DFT results

When Ta3MoCo2 (Fmm2) is calculated with r2SCAN, the shear modulus is 94 GPa and the Young's modulus (Y) is 250 GPa. We ran PBEsol on Rh5Ni (P4/mmm) (-1% uniaxial strain along [001]) and found that its frequency of the lowest Γ-point optical mode (negative values denote imaginary frequencies) is 103.6 cm⁻¹. We ran r2SCAN on the (010) surface plane of orthorhombic copper monoselenide (top layer Cu, then a half-occupied layer of Se, 2 Cu and 2 Se) and found that its γ_surf is 0.35 J/m². When SnSiF6 (C2/c, #15) (at a temperature of 300 K) is calculated with r2SCAN, the phonon thermal conductivity (κph) is 1.1 W m⁻¹ K⁻¹, the isotopically pure κph is 1.1 W m⁻¹ K⁻¹, the κ_lat (grain size 100 nm) is 0.99 W m⁻¹ K⁻¹, the lattice component of thermal diffusivity is 0.42 mm²/s, the CV/V is 2.53 MJ/(m³ K) and the heat-capacity-weighted phonon–phonon linewidth in per cent of frequency is 4.8.